First-principles data

Crystal  Symmetry  Theory  Result
Cs2USe4  I4/mmm  HSE  unit cell volume (14 atoms) 530.0 Å³
rock-salt indium nitride  -  PET-OMat-S (machine-learned potential)  unit cell volume (8 atoms) 104.8 Å³; volume per atom 13.09 Å³
rutile hafnia  -  PET-MAD-S 1.6 (machine-learned potential)  unit cell volume 75.15 Å³; number of atoms in the cell 6
Ca2InGaN2  P4mm  vdW-DF3-opt1  unit cell volume 100.3 Å³; number of formula units Z 1
CrHfO5  I212121  r2SCAN+rVV10  unit cell volume (Z = 4) 420.0 Å³; volume per atom 15.00 Å³
SiGe  P4̄m2  optB88-vdW  unit cell volume 180.3 Å³; number of atoms in the cell 8; volume per atom 22.54 Å³
HfZr4N6  Cmcm  r²SCAN  unit cell volume 536.8 Å³; number of formula units Z 4
RuV₇  I4/mmm  MACE-MPA-0 (machine-learned potential)  unit cell volume 215.3 Å³; number of formula units Z 2
C₁₇H₁₅NS₄  P1  r2SCAN+D3(BJ)  unit cell volume 408.8 Å³; number of atoms in the cell 37
AuSbS₂  C2/m  GGA-PBE  unit cell volume 176.0 Å³; number of atoms in the cell 8; volume per atom 22.00 Å³
B19 AuTi  -  AM05  unit cell volume 65.16 Å³; number of formula units Z 2
AlCoNiAg  Pmmm  GGA-PBEsol  unit cell volume 50.18 Å³; number of atoms in the cell 4
GaCo₂Nb  P4/mmm  GGA-PBE  unit cell volume (4 atoms) 52.38 Å³; volume per atom 13.09 Å³
V₂ZrHfSi₄  Pm  GGA-PBE  unit cell volume 123.5 Å³; number of formula units Z 1
Li₂Cl₃  R3̄c  LDA  unit cell volume (hexagonal axes, Z = 6) 519.8 Å³
KMgPO4·H2O  Pmn21  r2SCAN+rVV10  unit cell volume (Z = 2) 214.0 Å³; volume per atom 10.70 Å³
Ta₄C₃O₂  R3̄m  r2SCAN+rVV10  unit cell volume (hexagonal axes, Z = 3) 307.0 Å³
β-tin nitride  -  LDA  unit cell volume (Z = 2) 222.2 Å³
Al₅Pd₂Zr  I4/mmm  r²SCAN  unit cell volume (16 atoms) 252.3 Å³
C₁₂H₁₆Cl₂CuN₄O₈  P1̄  r2SCAN+rVV10  unit cell volume (43 atoms) 403.8 Å³
antimony oxybromide  P4/nmm  r2SCAN+D3(BJ)  unit cell volume (Z = 2) 118.4 Å³
CrVNb₂  C2  vdW-DF2  unit cell volume (Z = 2) 129.8 Å³; volume per atom 16.23 Å³
MgHg2STe2  P3m1  PET-MAD-S 1.6 (machine-learned potential)  unit cell volume 187.1 Å³; number of formula units Z 1
AlCuPt₂  P4/mmm  PET-OMat-S (machine-learned potential)  unit cell volume (4 atoms) 56.32 Å³